Calculated properties

crystal & space group & system & functional & remark & surface electron affinity χ [eV] \\
\hline
CuZnV2O7 & C2 & (001) surface, ending in Zn over O, from the bulk band edges & r2SCAN meta-GGA & - & 5.13 \\
KGaH$_2$(001) surface & No. 63 & slab thickness = 13.5 Å & r2SCAN-L & - & 2.47 \\
InGaN$_2$(100) surface & No. 26 & terminated by GaN over InN, from the bulk band edges & r2SCAN meta-GGA & - & 5.26 \\
BiZrO4 & P-1 & (010) surface, ending in 2 O over Bi, from the bulk band edges & r2SCAN meta-GGA & - & 4.32 \\
RuSi$_4$P$_4$(101) surface & No. 1 & terminated by Si over P, from the bulk band edges & r2SCAN meta-GGA & - & 3.76 \\
AgHS(110) surface & No. 40 & slab thickness = 10.8 Å & TASK & - & 2.89 \\
cubic ScF$_3$(110) surface & - & terminated by half a plane of F over ScF, from the bulk band edges & HSE06 hybrid DFT & - & 4.38 \\
CsCu$_2$Sc$_3$Te$_6$(710) surface & No. 12 & terminated by CuTe over CsSc$_3$Te$_4$, from the bulk band edges & HSE06 hybrid DFT & - & 4.01 \\
BeP$_2$(001) surface & No. 92 & slab thickness = 12.7 Å & HSEsol & - & 3.87 \\
CaRu2O6 & P-31m & (10-11) surface, ending in O over O and Ru, from the bulk band edges & HSE06 hybrid DFT & - & 4.86 \\
SmMg2H7 & P41212 & (101) surface, ending in half a plane of H over MgH2 (out of Mg2H3), Mg2H2 (out of Mg2H3) and Mg, from the bulk band edges & HSE06 hybrid DFT & 4f levels left out & 1.92 \\
NH$_4$NaMnP$_2$O$_7$·3H$_2$O(010) surface & No. 9 & terminated by H over 2 H, from the bulk band edges & r2SCAN+U & - & 1.00 \\